Simulation summary

[r2SCAN with spin–orbit coupling] RbAg2AuS2 (space group C2/m): r2SCAN+SOC band gap = 1.76 eV